Simulation summary

## Br5CuKPu in C2/c
r²SCAN+U results
formation energy: -1.56 eV atom⁻¹

## LaAcO2Se in I4mm
DFT-r2SCAN results
hull distance: 7 meV atom⁻¹
cohesive energy: 6.51 eV atom⁻¹
D_calc: 7.28 g/cm^3
formation energy E_f calculated with spin–orbit coupling (SOC): -3.372 eV atom⁻¹

## Sr3Y(BO3)3 in R-3
DFT-r2SCAN results
effective mass of holes in the a–b plane: 10 m_e
effective hole mass along the crystallographic c axis: 7.0 m_e

## Bi2NiGaO6 in R3, (0001) surface, ending in Bi over 3 O, from the bulk band edges
DFT-HSE06 results
conduction band minimum below the vacuum level: 3.78 eV

## HfTiCu4Al2 in P-6m2
DFT-PBEsol results
lowest zone-centre optic mode frequency (negative when imaginary): 119.6 cm-1
phonon-limited basal-plane resistivity at 300 K: 28.51 μΩ-cm
ρc (phonon-limited, 300 K): 23.32 μΩ-cm
electron-phonon interaction constant lambda: 0.243
electron mean free path (EMFP) at 300 K: 7.634 nm

## BaGa2MgRu in P4/mmm
DFT-r2SCAN results
absorption cross section per unit volume of a small sphere in water from 400 to 700 nm: 10 μm²/μm³
absorption cross section per unit volume of a small sphere in water from 700 to 1350 nm: 3.5 μm²/μm³

## ordered WSe0.5S1.5 in P-6m2
r²SCAN+rVV10 results
effective mass of holes in the a–b plane: 0.64 m_e
effective hole mass along the crystallographic c axis: 1.1 m_e

## GeIF3 in Cmc21, at 3 GPa
PET-MAD-S 1.6+D3(BJ) (machine-learned potential) results
average volume per atom: 18.7 A^3/atom

## AgF6LiTi in P-31c
DFT-r2SCAN results
energy separation between the two highest valence bands: 0.00 eV

## CsKN4V2 in F-43m
DFT-HSE06 results
remark: doubtful: two programs disagree under PBEsol
formation energy: -0.83 eV atom⁻¹

## monoclinic O2Zr, (Sc_Zr + N_O) complex
PBE0 results
charge-state transition level (2+/+) referenced to the VBM: 2.17 eV
charge-state transition level (+/2-) referenced to the VBM: 2.54 eV

## Ba3S4SnTe in Cmcm, F_Te
r²SCAN+rVV10 with HSE06 band edges results
charge-state transition level (+/-) referenced to the VBM: 1.40 eV
charge-state transition level (+/-) under the CBM: 1.35 eV

## glassy IGTO (In:Ga:Sn = 77:17:6)
r²SCAN+rVV10 results
remark: a learned potential made the glass
material density: 6.70 g/cm^3

## F8FeSb2 in P-1
r²SCAN+U+rVV10 results
average net Bader charge per Fe atom: 1.63 e
average net Bader charge per Sb atom: 2.26 e
average net Bader charge per F atom: -0.77 e

## F8O2SrV2 in C2/m
r²SCAN+rVV10 results
electron band mass: 17.00 m_e

## bismuth(0001) on top of lanthanum oxychloride (001)
r²SCAN+rVV10 results
remark: this method failed a lab check: a work of adhesion's change between two substrates
work of interfacial separation per unit area: 0.270 J/m2
work of adhesion (capped at twice the metal surface energy): 0.273 J/m2
contact angle: 97.0 degrees